Calculations on an O-site vacancy in brownmillerite Ba₂In₂O₅ (8c (0.01, 0.75, 0.25)) with HSE06 (remark: further charges may be stable) yield a (+/2+) defect level above the top of the valence band of 1.84 eV and a (+/2+) defect level below the bottom of the conduction band of 0.35 eV. With r2SCAN with HSE06 band edges, we obtain for Al at the Sn position in kesterite Cu₂MgSnSe₄ a (-/0) defect level above the top of the valence band of 0.05 eV and a (-/0) defect level below the bottom of the conduction band of 0.92 eV.